DFT results

With DFT-r2SCAN, we obtain for BaCuTe2 (P4/nmm, #129) a total spin moment per formula unit of 0.00 μB.
Calculations on RbCuAu4 (Cmmm, #65) with DFT-r2SCAN yield a total spin moment per formula unit of 0.00 μB.